calcium titanate-type MgAl2O4, biaxially strained by +3.6% in the (001) plane / DFT-HSE06 / calculated electronic band gap 6.28 eV
orthorhombic RhAsS in Pca21, evaluated at temperature T = 300 K / DFT-r2SCAN / median mean free path Λ of thermal energy carriers 130 nm / κ-weighted median phonon speed 3.4 km/s / median τph (heat carriers) 35 ps
tetragonal Na2CdSiSe4 in I-4, (100) slab, 13.4 Å thick film / DFT-PBEsol / VBM depth below vacuum 5.64 eV
tetragonal ZnIn8Al6SiP16 in P-4, (111) slab / r²SCAN+rVV10 / specific surface energy 1.21 J/m²
monoclinic Y4NiSeS2 in P2/m / DFT-r2SCAN / modulus of rigidity (G) 43.3 GPa / Young modulus 110 GPa / lateral contraction ratio ν 0.27 / crystallographic density Dx 5.21 g/cc / bulk modulus 79.9 GPa / A^U 0.60
triclinic C14H16AlNS2 in P-1 / r²SCAN+rVV10 shifted to the HSE06 gap / direct optical absorption onset E_onset at 1 μm⁻¹ 3.45 eV / calculated E_onset − Eg 0.00 eV / direct optical absorption onset E_onset at 10 μm⁻¹ 3.50 eV / direct absorption coefficient at 589 nm 0.00 per μm / theoretical maximum power conversion efficiency of a 0.5 μm thick solar cell from direct absorption 1.5 %
cubic BaScO3 in Pm-3m / r²SCAN, from the optical spectrum / plasma frequency of the Drude term 2.52 eV
InS in Immm / r²SCAN+rVV10 / modulus of rigidity (G) 19.1 GPa / Young modulus 49.7 GPa / lateral contraction ratio ν 0.30 / crystallographic density Dx 4.70 g/cc / bulk modulus 41.1 GPa / A^U 3.4; vs experiment: InS (orthorhombic, Pnnm): density 5.2 g/cm³ (298 K)